Calculated properties

[r2SCAN] BaNiAgP (P4/nmm): energy above hull = 126 meV/atom, cohesive energy = 3.87 eV/atom, states at Fermi level = 0.56 per eV per atom, unenhanced Sommerfeld coefficient = 5.24 mJ/(mol K²), density = 6.27 g/cm³